Calculated properties

| Formula | Space group | Method | Remark | Relative energy E$_{rel}$ (reference: Pna21 ordering) [meV per atom] |
|---|---|---|---|---|
| CdHgS2 | Pmc21 | B3LYP | doubtful: it includes the strain energy of another functional's geometry | 0.063 |